{"formula": "Nb2Ru", "sg": "I4/mmm", "xc": "LDA", "cell volume [Å³]": 94.68, "number of atoms in the cell": 6}
{"formula": "Ga5InN6", "sg": "Cm", "xc": "PBEsol", "conventional cell volume [Å³]": 288.0, "number of atoms in the cell": 24, "volume per atom [Å³]": 12.00}
{"formula": "Mg3P2", "sg": "C2/m", "xc": "HSE06", "cell volume V (30 atoms) [Å³]": 595.5}
{"formula": "Zr5Ca2O12", "sg": "P1", "xc": "PBE", "unit-cell volume [Å³]": 244.3, "number of atoms in the cell": 19, "volume per atom [Å³]": 12.86}
{"formula": "TiNi2BaO6", "sg": "Cm", "xc": "r²SCAN+U", "unit-cell volume [Å³]": 1856, "number of formula units Z": 16, "volume per atom [Å³]": 11.60}
{"formula": "Ag2SrBa", "sg": "Fm-3m", "xc": "r2SCAN", "cell volume [Å³]": 510.9, "number of formula units Z": 4}
{"formula": "A15 Ti3Hg", "sg": "Pm-3n", "xc": "HISS", "unit cell volume [Å³]": 137.0, "number of formula units Z": 2, "volume per atom [Å³]": 17.13}
{"formula": "Sn5Zn4Rb6S17", "sg": "I-4m2", "xc": "r²SCAN+rVV10", "unit cell volume [Å³]": 1886, "number of formula units Z": 2}
{"formula": "TiZr3N4O2", "sg": "Amm2", "xc": "MACE-MPA-0 (machine-learned potential)", "volume of the conventional unit cell [Å³]": 344.4, "number of atoms in the cell": 20}
{"formula": "In4N2PSb", "sg": "Cm", "xc": "PBEsol", "unit-cell volume (16 atoms) [Å³]": 349.4}
{"formula": "VCuTeSe", "sg": "Pmm2", "xc": "PBEsol", "volume of the conventional unit cell [Å³]": 94.27, "number of atoms in the cell": 4, "volume per atom [Å³]": 23.57}
{"formula": "In3Hg2Ag3Se8", "sg": "P-4", "xc": "PET-MAD-S 1.6 (machine-learned potential)", "unit cell volume (16 atoms) [Å³]": 454.6}